{"compound": "Cl₆Cr₂CsRb", "space_group": "P2₁", "method": "r2SCAN meta-GGA", "unit-cell volume [Å³]": 561.6, "number of formula units Z": 2, "volume per atom [Å³]": 28.08}
{"compound": "h-MgO", "space_group": "P63/mmc", "method": "DFT (PBEsol)", "unit-cell volume [Å³]": 44.23, "number of formula units Z": 2, "volume per atom [Å³]": 11.06}